r2SCAN run on ferroelectric orthorhombic hafnium(IV) oxide(110), top layer 2 O, then O finished: energy of occupied surface states above the valence band maximum = 0.49 eV, depth of empty surface states below the conduction band minimum = 0.10 eV, isotropic part of the surface stress tensor (positive for tension) = -0.7 N/m
r2SCAN run on indium(II) sulfide(110) (Pnnm, #58), top layer S, then S and In finished: energy of occupied surface states above the valence band maximum = 0.10 eV, isotropic part of the surface stress tensor (positive for tension) = -0.3 N/m
r2SCAN run on double perovskite lanthanum magnesium titanate(010), top layer 2 O, then La finished: energy of occupied surface states above the valence band maximum = 0.45 eV, isotropic part of the surface stress tensor (positive for tension) = 0.9 N/m
r2SCAN run on Y2ZnS4(121) (Pnma, #62), top layer half a layer of S, then S, half a layer of S and S finished: energy of occupied surface states above the valence band maximum = 0.55 eV, isotropic part of the surface stress tensor (positive for tension) = 0.2 N/m
r2SCAN run on potassium chlorate(V) (Pnma, #62), (011) surface plane, top layer O, then K finished: energy of occupied surface states above the valence band maximum = 0.21 eV, isotropic part of the surface stress tensor (positive for tension) = 0.2 N/m
r2SCAN run on LiAlSi2O6 (C2/c), (110) surface, ending in O over AlO finished: energy of occupied surface states above the valence band maximum = 0.34 eV, depth of empty surface states below the conduction band minimum = 0.36 eV, isotropic part of the surface stress tensor (positive for tension) = 2.6 N/m
r2SCAN run on ZnScRhO4 (Imma), (011) surface, ending in half a plane of Sc over Zn finished: energy of occupied surface states above the valence band maximum = 0.24 eV, isotropic part of the surface stress tensor (positive for tension) = -1.4 N/m
r2SCAN run on InNbO4 (P2/c), (11-1) surface, ending in O over O and O finished: energy of occupied surface states above the valence band maximum = 0.25 eV, isotropic part of the surface stress tensor (positive for tension) = 2.0 N/m